Simulation summary

SevenNet-l3i5 (machine-learned potential) predicts that neutral V_As in As2CoZr6 (P31m, No. 157) (27-atom cell, chemical potentials of the pure elements) has an energy of formation of 3.53 eV.
r2SCAN+rVV10 predicts that Sb4Sc5Te (Immm, No. 71) has an ε2^inter(0.5 eV) of 6.3, an ε2^inter(0.75 eV) of 8.0, an ε2^inter(1 eV) of 11, an ε2^inter(1.25 eV) of 11, an ε2^inter(1.5 eV) of 11 and an ε2^inter(2 eV) of 13.
LAK predicts that Cd3STe2 (Imm2, No. 44) has a formation energy per atom of -0.71 eV per atom.
r2SCAN gives MnRu2V3 (P4/mmm, No. 123) an intensity reflection coefficient at 450 nm of 56 %, an intensity reflection coefficient at 550 nm of 58 %, an intensity reflection coefficient at 633 nm of 57 % and an intensity reflection coefficient at 650 nm of 57 %.
r2SCAN+rVV10 predicts that Ba3Ge2Te6 (I4/mmm) has a density of states at the Fermi level of 0.22 per eV per atom.
r2SCAN predicts that Bi6Ca4O13 (Amm2, No. 38) (remark: without LO-TO splitting) has a highest phonon wavenumber at q = 0 (without LO–TO splitting) of 670 cm^-1.
r2SCAN predicts that Ca3N3V (110) (Cmcm, No. 63) (top layer Ca, then N and Ca, from the bulk band edges) has a surface electron affinity of 1.18 eV.
r2SCAN+D3(BJ)-ATM+SOC gives BS3Sc (C2/m, No. 12) a mean atomic volume of 16.3 Å3/atom.
r2SCAN gives the 193Ir Mössbauer effect in IrS6Ti3 (R-3, No. 148) a δ(Ir) relative to metallic Ir of -1.56 mm/s.
HSE06 predicts that As_Ti in glassy O66.67Ti33.33 (site-averaged) (remark: this method missed its lab check; a learned potential made the glass) has a vertical charge transition level above the VBM, charge 0 to +1 of 1.84 eV, a vertical CTL (0 → +1) depth from the CBM of 2.39 eV, a vertical charge transition level above the VBM, charge 0 to -1 of 3.82 eV, a vertical CTL (0 → -1) depth from the CBM of 0.42 eV, a vertical charge transition level above the VBM, charge -1 to 0 of 0.90 eV and a vertical CTL (-1 → 0) depth from the CBM of 3.35 eV.
HSE06 predicts that Eu on La's site in LaTaO4 (Cmc21) (remark: The perfect crystal gains by a distortion that a defect or a carrier set off in another calculation, so it is probably unstable at 0 K, and these numbers are for the undistorted form) has a ZPL position for hole capture by a center of charge -1 of 3.72 eV, a relaxation energy for hole capture in charge state -1 of 1.11 eV, a mean phonon energy Eph for capture of a hole by the -1 charge state of 54 meV, a lower-bound Huang-Rhys factor for capture of a hole by the defect with charge -1 of 20.5, a classical barrier height Eb for nonradiative h⁺ capture at q = -1 of 1.52 eV and a peak photon energy emitted if hole capture by the -1 charge state is radiative of 2.60 eV.
r2SCAN gives NiOsP2Sr (I-4m2, No. 119) a formation energy per atom of -0.80 eV per atom.
r2SCAN predicts that B4MnSc (P6/mmm, No. 191) has a mean atomic volume of 8.8 Å3/atom.
PBEsol gives B33 ZrNi (Cmcm) a computed energy gap of 0.00 eV. In experiments on it, the band gap is 0 eV (CrB type, a metal, no gap).
r2SCAN predicts that Ag3BaF12 (R-3c, No. 167) has an EFG tensor eigenvalue Vzz for Ag of -14.8 ×10²¹ V/m², a quadrupole asymmetry parameter for silver of 0.13, an EFG tensor eigenvalue Vzz for Ba of 4.84 ×10²¹ V/m², a quadrupole asymmetry parameter for barium of 0.00, an absolute value of eQV_zz/h at the barium nucleus of 27.6 MHz and a highest ν_NQR(Ba) of 13.8 MHz.
r2SCAN+rVV10 with HSE06 band edges gives Pr2O2Te(103) on a ZnTe(110) substrate (remark: 4f levels left out) a hole barrier from Pr2O2Te into ZnTe of -0.375 eV and an electron barrier from ZnTe into Pr2O2Te of -0.163 eV.
HSE06 gives monoclinic Mo3O12Sm2 (remark: 4f levels left out) a computed min. direct gap of 4.81 eV.
r2SCAN gives Ca2Mg2Cu (Cmc21) a free-carrier plasma energy without interband screening of 3.79 eV, a minimum unscreened plasma energy over polarizations of 3.01 eV, a lowest-energy plasmon of 10.28 eV, a plasmonic FOM (−Re ε/Im ε) at 633 nm of 1.5, an αs (opaque sample) of 23 % and a fraction of daylight transmitted by a 10-nm-thick film of 42 %.
BLYP predicts that Ce6S17Si4 (P-1, No. 2) has a local spin moment on Ce of 1.02 μB.
r2SCAN predicts that OSc2Se2 (C2/m, No. 12) has an averaged Sc self-IFC of 165 N/m, an averaged O self-IFC of 186 N/m and an averaged Se self-IFC of 106 N/m.
HSE06 gives F on S's site in Ag2InBS4 (I-4) a charge-state transition level (+/−) referenced to the VBM of 1.21 eV and a charge-state transition level (+/−) under the CBM of 0.94 eV.
r2SCAN predicts that iron interstitial migration in tetragonal OSn (charge state +1, unpaired electrons: 3) (remark: this method missed its lab check) has a hopping barrier within the (0 0 1) plane of 0.46 eV.
PBEsol+DMFT gives Cu2FeGeSe4 (I-42m) a largest paramagnetic-state d-shell local moment at long times of 3.831 μB and a maximum short-time (τ = 0) d-shell moment of 3.876 μB.
r2SCAN gives C10Rb (Im-3, No. 204) an electron DOS mass mde of 7.6 mₑ, a Nc at room temperature of 5.3e+20 cm⁻³, a spacing of the two lowest CBs of 0.00 eV, a hole effective mass of 2.2 mₑ, a density of states effective mass of holes of 5.2 mₑ and an effective valence band density of states (300 K) of 2.9e+20 cm⁻³.